DFT results

Task: estimate the DFT-r2SCAN result for perovskite KMgF3 [Pm-3m].
Answer: frequency of the strongest IR mode 474 1/cm, intensity of the strongest infrared line 493 km/mol, total infrared intensity 1115 km/mol and largest ωLO among the polar modes 567 1/cm

Task: estimate the r2SCAN+U+rVV10 result for monoclinic Ce2NiF10·8H2O [No. 14].
Answer: Ni magnetic moment 1.74 μ_B

Task: estimate the DD-RSH-CAM with spin-orbit coupling result for Pb3Hf2S7 [Cmc21].
Answer: calculated bandgap 2.10 eV

Task: estimate the DFT-PBEsol result for orthorhombic Co2Ni2Cu3 [No. 44] (at p = 16 GPa).
Answer: cell volume per atom 10.1 A^3/atom

Q: What does HSEsol give for rhombohedral MgTe [No. 166]?
A: The calculated bandgap is 2.76 eV.
Experiment gives MgTe (phase not stated) a band gap of 3.49 eV.

Q: What does DFT-PBEsol give for GeSiO4 [Cmmm] (at 3 GPa)?
A: The minimum optical phonon frequency ω_min at the Γ point (imaginary modes negative) is 169.4 1/cm, the directionally averaged lattice thermal conductivity κL at 300 K is 54.97 W/m-K and the average lattice thermal conductivity of the isotopically pure crystal at 300 K is 57.86 W/m-K.

Task: estimate the r2SCAN + SOC result for holes in Mg2TiTa2N6 [C2/m] (remark: The undoped crystal's own electrons and holes change the coefficient by 10 μV/K or more up to 10¹⁸ per cm³ at 900 K, and the second set's often at heavier doping and lower temperature too. Those values hang on the gap, and on giving electrons and holes the same relaxation time. r2SCAN usually makes a gap too narrow. HSE06 gives these bands a gap of 1.65 eV).
Answer: Seebeck coefficient (1e+18 cm⁻³ doping, 900 K) 658 μV K⁻¹, Seebeck coefficient (1e+19 cm⁻³ doping, 900 K) 525 μV K⁻¹, Seebeck coefficient (1e+20 cm⁻³ doping, 900 K) 333 μV K⁻¹ and Seebeck coefficient (1e+21 cm⁻³ doping, 900 K) 163 μV K⁻¹

Task: estimate the r2SCAN+D3 result for wolframite-type MgWO4 [P2/c] (remark: without LO-TO splitting).
Answer: highest-frequency Γ mode without LO–TO splitting 927 1/cm
In experiments on MgWO4 (P2/c), the highest zone-centre phonon is 916.8 cm⁻¹ (wolframite, 298 K, highest Raman-active mode, Ag; infrared modes not listed, Raman spectroscopy).